Computed values

compound & space group & system & measured & method & remark & result \\
\hline
orthorhombic Hf1 Rh6 Zn5 & Cmmm, No. 65 & - & - & DFT-r2SCAN & - & electric field gradient V$_{zz}$ at Hf 1.30 ×10²¹ V/m²; asymmetry parameter of the electric field gradient at Hf 0.14; Hf quadrupolar coupling constant C$_{Q}$ (absolute value) 106 MHz; highest Hf NQR frequency 22.7 MHz \\
monoclinic In1 Mn2 S6 Tl2 & C2/m, No. 12 & - & - & DFT-r2SCAN & - & E$_{f}$ -0.71 eV atom⁻¹ \\
rhombohedral Ga2 Li3 & R$\bar{3}$m, No. 166 & (10$\bar{1}$1) face, Li-terminated, with Ga, Li and Ga beneath & - & DFT-r2SCAN & - & work function 2.99 eV \\
tetragonal ordered BeS$_{0.5}$Se$_{0.5}$ & I$\bar{4}$2d, No. 122 & - & - & DFT-HSE06 & doubtful & electron band mass 0.34 m_0 \\
monoclinic ordered Y$_{2}$S$_{0.5}$Te$_{2.5}$ & C2/m, No. 12 & - & - & MACE-MPA-0 (machine-learned potential) & - & E$_{f}$ -1.47 eV atom⁻¹ \\
orthorhombic barium phosphinate & Ccce, No. 68 & - & - & r2SCAN+rVV10 & - & electron occupation of the 5p subshell per barium atom 5.9; normalized first moment of the occupied Ba 5p projected density of states about the VBM -9.84 eV; electron occupation of the 1s subshell per hydrogen atom 1.1; normalized first moment of the occupied H 1s projected density of states about the VBM -3.98 eV; electron occupation of the 3p subshell per phosphorus atom 1.9; normalized first moment of the occupied P 3p projected density of states about the VBM -4.86 eV \\
cubic Co1 S1 Se1 & P2$_{1}$3, No. 198 & - & - & DFT-r2SCAN & - & average Bader volume per Co atom 10.4 Å3; average Bader volume per Se atom 18.7 Å3; average Bader volume per S atom 17.4 Å3 \\
AlTi3N4 & Pm-3m & Al 2p core level, reference: aluminium, in space group 225 & - & DFT-r2SCAN & - & core-electron binding energy (CEBE) measured from the Fermi level 75.59 eV; XPS chemical shift 2.89 eV; initial-state term of the binding energy shift ΔE$_{B}$ 2.01 eV; screening contribution to the core-level shift 0.88 eV \\
hexagonal Mg3 Si2 Zn4 & P$\bar{6}$2m, No. 189 & - & - & DFT-r2SCAN & - & B$_{0}$ 75 GPa \\
orthorhombic Fe1 Hf1 Si1 & Pnma, No. 62 & - & - & DFT-r2SCAN & - & average volume per atom 14.9 Å³ per atom \\
tetragonal Mg1 Pd9 Ti2 & P4/mmm, No. 123 & neutral palladium-site vacancy (site 3 of 4), supercell of 48 atoms & - & DFT-r2SCAN & - & average outward breathing displacement of the defect's nearest neighbours -0.059 angstrom; max. displacement of host atoms 0.089 angstrom \\
orthorhombic Fr1 Hg1 Se3 Tm1 & Cmcm, No. 63 & - & - & r2SCAN+rVV10 shifted to the HSE06 gap & 4f levels left out & calculated absorption onset relative to the band gap 0.11 eV; E$_{onset}$ (direct absorption, α = 10/μm) 3.44 eV; optical absorption coefficient for vertical transitions at a wavelength of 589 nm 0.00 per μm; photovoltaic efficiency limit of a 0.5 μm film from direct optical transitions 15.1 % \\
monoclinic Al1 S4 Sr1 Y1 & P2$_{1}$/m, No. 11 & - & - & DFT-r2SCAN & - & closest Al–S contact distance 2.20 angstrom; closest Y–S contact distance 2.74 angstrom; closest Sr–S contact distance 2.89 angstrom \\
trigonal HfTe$_{2}$ (0001)/cubic Li$_{2}$Te (111) interface & - & - & - & r2SCAN+rVV10 & this method failed a lab check: work of separation & interface separation energy 0.264 J/m2 \\
tetragonal Ga1 Sc2 Si2 & P4/mbm, No. 127 & - & - & DFT-r2SCAN & - & elastic constant C$_{11}$ 152 GPa; elastic constant C$_{12}$ 74.7 GPa; elastic constant C$_{13}$ 62.7 GPa; elastic constant C$_{33}$ 184 GPa; elastic constant C$_{44}$ 88.4 GPa; elastic constant C$_{66}$ 68.1 GPa \\
tetragonal AgAuF$_{4}$ (100)/hexagonal GaN (11$\bar{2}$0) interface & - & - & - & r2SCAN+rVV10 & - & interface separation energy 2.33 J/m2; minimum atom–atom distance between film and substrate 1.82 angstrom; interface dipole potential 1.58 eV \\
tetragonal Fe5 Sc1 Ta4 & P4/mmm, No. 123 & - & - & DFT-r2SCAN & - & closest Ta–Fe contact distance 2.56 angstrom; closest Sc–Fe contact distance 2.79 angstrom \\
monoclinic La3 Sn3 Zn1 & C2/m, No. 12 & - & - & DFT-r2SCAN & - & E$_{f}$ -0.81 eV atom⁻¹ \\
cubic C1 Co3 Ga1 & Pm$\bar{3}$m, No. 221 & - & - & PBEsol+DMFT & - & largest long-lived d-shell local moment in the paramagnetic state 0.239 μ_B; maximum instantaneous local moment of a d shell 1.440 μ_B; mass enhancement m*/m 1.597 \\
orthorhombic O6 Sb2 W1 & Aea2, No. 41 & - & O6 Sb2 W1 (tungstibite, P21212): density = 6.9 g/cm³ (single crystal) & DFT-r2SCAN & - & energy above the convex hull 23 meV atom⁻¹; atomization energy per atom 5.15 eV atom⁻¹; mass density 6.77 g/cm³; SOC-corrected formation energy -1.794 eV atom⁻¹ \\
tetragonal Mg1 P2 & P4$_{3}$2$_{1}$2, No. 96 & (101) face, MgP-terminated, with P beneath & - & DFT-r2SCAN & - & outward relaxation of surface Mg atoms relative to the slab center -0.77 angstrom; outward relaxation of surface P atoms relative to the slab center -0.01 angstrom \\
TiO$_{2}$ (100) (P4$_{2}$/mnm) grown on rhombohedral LiNbO$_{3}$ (11$\bar{2}$0) & - & - & - & r2SCAN+rVV10 with HSE06 band edges & - & barrier height for holes going from the film to the substrate 1.07 eV; barrier height for electrons going from the substrate to the film -0.589 eV \\
VB$_{2}$ in contact with GaN (10$\bar{1}$0) & - & - & - & DFT-r2SCAN & - & interface energy 2.06 J/m2 \\
palladium & - & (111) biaxial strain, ε$_{∥}$ = +1.5%, ε$_{⊥}$ = 0 & - & PET-MAD-S 1.6 (machine-learned potential) & - & strain-induced change in total energy 7.542 meV atom⁻¹; mean in-plane stress (negative in compression) 5.160 GPa \\